{"formula": "Ga4Al3N4As3", "sg": "R3m", "xc": "DFT-PBEsol", "volume of the conventional unit cell (hexagonal axes, 42 atoms) [Å³]": 649.2}